DFT results

When CoPdAl2 in P4/mmm is calculated with r²SCAN + spin-orbit coupling, the orbital magnetic moment of palladium with spins along c is 0.000 Bohr magnetons and the orbital magnetic moment of palladium with spins along the a axis is 0.003 Bohr magnetons.
We ran r2SCAN meta-GGA on HfRuB4 in Cmmm and found that its average imaginary part of the interband relative permittivity (800–2500 nm) is 27.